orthorhombic BaSi2 by r2SCAN+rVV10 => volume of the unit cell (Z = 8) 694.6 Å³
fcc Ir (space group Fm-3m) by BLYP => volume of the unit cell 60.96 Å³, number of atoms in the cell 4
cubic Mo3Fe3C (space group Fd-3m) by DFT (PBE) => volume of the unit cell 1342 Å³, number of atoms in the cell 112
cubic Ra2RuH6 (space group Fm-3m) by r2SCAN meta-GGA => volume of the unit cell 562.7 Å³, number of formula units Z 4
Sr3CoTa2O9 (space group C2) by PBE+U => volume of the unit cell (30 atoms) 397.5 Å³
rhombohedral SnGeTe3 (space group R-3) by r2SCAN+rVV10 => volume of the unit cell (hexagonal axes, 30 atoms) 940.1 Å³, volume per atom 31.34 Å³
triclinic CdSi2As2 (space group P1) by r2SCAN meta-GGA => volume of the unit cell 231.3 Å³, number of atoms in the cell 10
hexagonal Mg2Pd3O8 (space group P63mc) by PET-OMAD-S (machine-learned potential) => volume of the unit cell (Z = 2) 287.8 Å³, volume per atom 11.07 Å³
trigonal Te (space group P3121) by r2SCAN+D3(BJ) => volume of the unit cell 101.8 Å³, number of atoms in the cell 3
tetragonal TaMoN (space group P4/nmm) by PET-OMat-S (machine-learned potential) => volume of the unit cell 75.17 Å³, number of atoms in the cell 6
rhombohedral NiPtO3 (space group R3c) by HSE06 hybrid DFT => volume of the unit cell (hexagonal axes) 308.7 Å³, number of formula units Z 6
triclinic Cs2In2(Te4O10)(TeO3)2 (space group P-1) by revPBE => volume of the unit cell (26 atoms) 541.6 Å³
orthorhombic K2CuO3 (space group Immm) by r2SCAN meta-GGA => volume of the unit cell (12 atoms) 196.7 Å³
triclinic Hg3GeO4 (space group P1) by DFT (PBEsol) => volume of the unit cell (Z = 1) 144.7 Å³
orthorhombic Mg3ZnSe2Te2 (space group Pmm2) by r2SCAN meta-GGA => volume of the unit cell 230.1 Å³, number of atoms in the cell 8
tetragonal Sn7Si (space group P-4m2) by GFN1-xTB (tight binding) => volume of the unit cell 260.0 Å³, number of atoms in the cell 8
Ti2NbSb (space group P4/mmm) by optB88-vdW => volume of the unit cell 73.77 Å³, number of formula units Z 1
rhombohedral CdPbO3 (space group R32) by DFT (PBEsol) => volume of the unit cell (hexagonal axes) 420.6 Å³, number of formula units Z 6
cubic ScAgZnAl (space group F-43m) by TM => volume of the unit cell 266.8 Å³, number of formula units Z 4
spinel MnCr2S4 by rev-vdW-DF2 => volume of the unit cell 993.4 Å³, number of formula units Z 8
LiFeS2O8 (space group C2/m) by DFT (PBEsol) => volume of the unit cell (Z = 2) 276.1 Å³, volume per atom 11.51 Å³
MgTiZn (space group P4/nmm) by HSE06 hybrid DFT => volume of the unit cell 106.1 Å³, number of atoms in the cell 6
triclinic KNaGa2O4 (space group P-1) by DFT (PBEsol) => volume of the unit cell 272.8 Å³, number of atoms in the cell 24
hexagonal Au3Zn (space group P-6m2) by DFT (PBE) => volume of the unit cell 68.73 Å³, number of atoms in the cell 4, volume per atom 17.18 Å³
orthorhombic SnSiO4 (space group Cmmm) by DFT-LDA => volume of the unit cell 115.3 Å³, number of formula units Z 2
zinc-blende CdS by BLYP => volume of the unit cell (8 atoms) 220.2 Å³
hexagonal Zr4TlC3 (space group P63/mmc) by r2SCAN meta-GGA => volume of the unit cell 253.1 Å³, number of formula units Z 2
NbMo5Ir2 (space group P-4m2) by DFT (PBEsol) => volume of the unit cell 122.6 Å³, number of formula units Z 1
TaVZr2Se8 (space group P-1) by rVV10 => volume of the unit cell (12 atoms) 290.2 Å³
antiferrodistortive SrTiO3 by WC => volume of the unit cell 237.1 Å³, number of atoms in the cell 20
orthorhombic SrPb4Se2S3 (space group Immm) by r2SCAN meta-GGA => volume of the unit cell (20 atoms) 561.3 Å³
monoclinic Sn2Sb2Te3S2 (space group Cm) by DFT (PBEsol) => volume of the unit cell 530.0 Å³, number of formula units Z 2, volume per atom 29.44 Å³